First-principles data

## carlinite (Tl2S)
r2SCAN+rVV10 results
mean atoms-in-molecules (AIM) charge on Tl: 0.48 e
mean atoms-in-molecules (AIM) charge on S: -0.96 e

## Gd5Si3C (space group P6_3/mcm, hexagonal)
DFT (r2SCAN) results
mean atoms-in-molecules (AIM) charge on Gd: 1.48 e
mean atoms-in-molecules (AIM) charge on Si: -1.81 e
mean atoms-in-molecules (AIM) charge on C: -1.95 e

## NbAl (space group P21/m)
DFT (r2SCAN) results
mean atoms-in-molecules (AIM) charge on Nb: 0.02 e
mean atoms-in-molecules (AIM) charge on Al: -0.02 e

## Sn3AgY2 (space group Fmmm, orthorhombic)
DFT (r2SCAN) results
mean atoms-in-molecules (AIM) charge on Y: 1.49 e
mean atoms-in-molecules (AIM) charge on Ag: -0.66 e
mean atoms-in-molecules (AIM) charge on Sn: -0.77 e

## NaZr2TiF11 (space group C2/m)
r2SCAN+U results
mean atoms-in-molecules (AIM) charge on Na: 0.92 e
mean atoms-in-molecules (AIM) charge on Zr: 2.89 e
mean atoms-in-molecules (AIM) charge on Ti: 1.75 e
mean atoms-in-molecules (AIM) charge on F: -0.77 e

## KMo3O14P2 (space group P2_1/m, monoclinic)
r2SCAN+U results
mean atoms-in-molecules (AIM) charge on K: 0.91 e
mean atoms-in-molecules (AIM) charge on Mo: 2.81 e
mean atoms-in-molecules (AIM) charge on P: 3.91 e
mean atoms-in-molecules (AIM) charge on O: -1.23 e

## C18H14Te (space group C2/c)
r2SCAN+rVV10 results
mean atoms-in-molecules (AIM) charge on Te: 0.97 e

## ordered Rb1.5Li1.5As (space group R-3m, rhombohedral)
r2SCAN+rVV10 results
mean atoms-in-molecules (AIM) charge on Rb: 0.72 e
mean atoms-in-molecules (AIM) charge on Li: 0.84 e
mean atoms-in-molecules (AIM) charge on As: -2.34 e

## Y2OC2N4 (space group C2/c, monoclinic)
DFT (r2SCAN) results
mean atoms-in-molecules (AIM) charge on Y: 2.23 e
mean atoms-in-molecules (AIM) charge on C: 1.72 e
mean atoms-in-molecules (AIM) charge on O: -1.42 e
mean atoms-in-molecules (AIM) charge on N: -1.62 e

## V3Rh2Pd3 (space group Immm)
DFT (r2SCAN) results
mean atoms-in-molecules (AIM) charge on V: 1.12 e
mean atoms-in-molecules (AIM) charge on Rh: -0.53 e
mean atoms-in-molecules (AIM) charge on Pd: -0.77 e

## GaAu4Ag5 (space group P-1, triclinic)
DFT (r2SCAN) results
mean atoms-in-molecules (AIM) charge on Ag: 0.15 e
mean atoms-in-molecules (AIM) charge on Au: -0.32 e
mean atoms-in-molecules (AIM) charge on Ga: 0.55 e

## Bi2Rh3S2 (space group R-3m, rhombohedral)
DFT (r2SCAN) results
mean atoms-in-molecules (AIM) charge on Rh: -0.09 e
mean atoms-in-molecules (AIM) charge on Bi: 0.76 e
mean atoms-in-molecules (AIM) charge on S: -0.62 e